First-principles data

the TiN(110)–1L-α-In<sub>2</sub>Se<sub>3</sub> (octahedral In down) interface was studied in r²SCAN+rVV10 with HSE06 band edges (remark: the sheet didn't stay whole; this method failed a lab check: a barrier's change between two contacts, against spectra), where its Schottky barrier height for electrons equals -0.0563 eV and its Schottky barrier height for holes equals 1.59 eV.
Li<sub>4</sub>FeNbO<sub>6</sub> in C2 was studied in r²SCAN+U, where its ΔH<sub>f</sub> equals -2.4 eV atom⁻¹.
Within r²SCAN+rVV10, Sc<sub>3</sub>CSb in Pm-3m is found to have a volume of 18 Å³ per atom.
Within r²SCAN, Sc2InAl2N5 in R-3m (-3.6% biaxial strain in the (0001) plane, other dimensions held) is found to have an average nearest-neighbor distance of 2.100 Å, a minimum first-shell coordination distance d<sub>min</sub> of In of 2.247 Å and a longest In–X distance (X = first-shell neighbor) of 2.247 Å.
Within r²SCAN+rVV10, Ba<sub>2</sub>AlGeP in P2<sub>1</sub>/m is found to have a bulk modulus B of 32 GPa.
Within r²SCAN, VRu<sub>2</sub>B in Cmcm is found to have a volume of 11 Å³ per atom.
Within r²SCAN+rVV10, non-crystalline La<sub>2</sub>O<sub>3</sub>-B<sub>2</sub>O<sub>3</sub>-SiO<sub>2</sub>-MgO (24 mol% B<sub>2</sub>O<sub>3</sub>, 13 mol% La<sub>2</sub>O<sub>3</sub> and 10 mol% SiO<sub>2</sub>, balance MgO) (remark: a learned potential made the glass; this method failed its lab check; its conductivities tend to be low) is found to have a harmonic Allen-Feldman heat conductivity at room temperature of 0.744 W/(m K) and a thermal diffusivity at room temperature of 0.331 mm²/s.
Within PBEsol+DMFT, MgNi<sub>2</sub>P<sub>2</sub> in I4/mmm is found to have a calculated energy band gap of 0.0 eV.
NbCo<sub>5</sub> in Cmmm was studied in r²SCAN+rVV10, where its DOS near E<sub>F</sub> (about ±0.4 eV) equals 0.764 states/eV per atom, its spin polarisation near the Fermi level equals -49.90 % and its maximum local spin moment equals 1.756 μ_B.
Co<sub>3</sub>Mn<sub>2</sub>Al<sub>2</sub>Ni in P-4m2 was studied in WC, where its calculated energy band gap equals 0.0 eV.
A Ga<sub>i</sub> center in Sr<sub>2</sub>Zr<sub>7</sub>O<sub>16</sub> in R-3 was studied in the study of a defect (r²SCAN, against HSE06's band edges), where its defect formation energy E<sub>f</sub> (E<sub>F</sub> at midgap, most favorable chemical potentials) equals 1.65 eV and its interstitial E<sub>f</sub> at E<sub>F</sub> = E<sub>g</sub>/2 (elemental chemical potential) equals 1.65 eV.
CaYPd<sub>5</sub>As<sub>2</sub> in P4/mmm was studied in r²SCAN, where its hyperbolic window width equals 0.00 eV and its average interband ε₂ between 800 and 2500 nm equals 38.
Nb<sub>12</sub>WO<sub>33</sub> in C2 was studied in r²SCAN, where its mean onsite force constant of the niobium atoms equals 489 N/m, its mean onsite force constant of the tungsten atoms equals 1037 N/m and its mean onsite force constant of the oxygen atoms equals 227 N/m.
cubic HfO<sub>2</sub>(110) with a cubic Sc<sub>4</sub>C<sub>3</sub>(110) overlayer was studied in r²SCAN+rVV10, where its shortest interatomic distance across the interface equals 1.98 Å.
TbCd3 in Cmcm was studied in r²SCAN, where its reflectance (λ = 450 nm) equals 52 %, its reflectance (λ = 550 nm) equals 59 %, its reflectance (λ = 633 nm) equals 62 % and its reflectance (λ = 650 nm) equals 63 %.
Within r²SCAN, Nb<sub>2</sub>GaB in P6<sub>3</sub>/mmc is found to have a Nb–B nearest-neighbor distance of 2.24 Å and a Nb–Ga nearest-neighbor distance of 2.83 Å.
Within r²SCAN+U, Sr<sub>2</sub>Co(CO<sub>3</sub>)F<sub>5</sub> in P2<sub>1</sub>/c is found to have a hull distance of 37 meV/atom and a D<sub>calc</sub> of 4.20 g cm⁻³.
Within r²SCAN+U shifted to the HSE06 gap, ilmenite-type MnSnO<sub>3</sub> is found to have a RI at 589 nm (polarization ⊥ c) of 2.04 and a refractive index at 589 nm for light polarized along c of 1.99.
V<sub>8</sub>W<sub>5</sub> in R-3m was studied in r²SCAN, where its V 3d PDOS at E<sub>F</sub> (states/eV/V atom) equals 0.54 and its W 5d PDOS at E<sub>F</sub> (states/eV/W atom) equals 0.37.
Electrons in AgPN<sub>2</sub> in I-42d was studied in r²SCAN with spin–orbit coupling, where its thermoelectric power at room temperature and a carrier density of 1e+18 cm⁻³ equals -398 μV/K, its thermoelectric power at room temperature and a carrier density of 1e+19 cm⁻³ equals -208 μV/K and its thermoelectric power at room temperature and a carrier density of 1e+20 cm⁻³ equals -67 μV/K.
NaLiMnCl<sub>4</sub> in Imma was studied in r²SCAN+U, where its zz component of the Na electric-field-gradient tensor in its principal axis system equals 0.34 ×10²¹ V/m², its asymmetry parameter η of the Na EFG tensor equals 0.49, its Na quadrupolar coupling constant C<sub>Q</sub> (absolute value) equals 0.855 MHz, its highest pure quadrupole resonance frequency of sodium equals 0.445 MHz, its zz component of the Li electric-field-gradient tensor in its principal axis system equals 0.028 ×10²¹ V/m² and its asymmetry parameter η of the Li EFG tensor equals 0.18.
Within r²SCAN with spin–orbit coupling, BaCaAs<sub>2</sub> in P-6m2 (remark: The undoped crystal's own electrons and holes change the coefficient by 10 μV/K or more up to 10¹⁸ per cm³ at 300 K, up to 10¹⁹ at 600 K and up to 10²⁰ at 900 K, and the second set's often at heavier doping and lower temperature too. Those values, of which some even have their sign reversed, hang on the gap, and on giving electrons and holes the same relaxation time. r2SCAN usually makes a gap too narrow. HSE06 gives these bands a gap of 0.44 eV) is found to have an intrinsic carrier concentration n<sub>i</sub> at room temperature of 5.4e+17 cm⁻³, an intrinsic carrier concentration n<sub>i</sub> at T = 600 K of 6.7e+18 cm⁻³ and an intrinsic carrier concentration n<sub>i</sub> at T = 900 K of 2.3e+19 cm⁻³.
A Sn<sub>In</sub> center in CdInAsS in R3m (in the growth that favours it most) was studied in r²SCAN+rVV10 with HSE06 band edges, where its ΔE<sub>f</sub>(q = +1) with the Fermi energy at the VBM equals -0.64 eV and its ΔE<sub>f</sub>(q = 0) with the Fermi energy at the VBM equals 0.27 eV.
Within Boltzmann equation in r²SCAN+rVV10, Ba<sub>3</sub>(BO<sub>3</sub>)P in P6<sub>3</sub>/mmc is found to have a wave-like tunneling fraction of the lattice thermal conductivity at room temperature from the Boltzmann transport equation with r2SCAN of 7.26 %, a r2SCAN Boltzmann-transport lattice thermal conductivity anisotropy (highest/lowest direction) at room temperature of 1.26, a smallest eigenvalue of the κ<sub>L</sub> tensor at room temperature (r2SCAN-BTE) of 1.71 W/(m K), an average frequency-normalised phonon linewidth at room temperature (Boltzmann transport, r2SCAN) of 3.49 % and an average κ<sub>lat</sub> (r2SCAN+vdW, 300 K) of 2 W/(m K).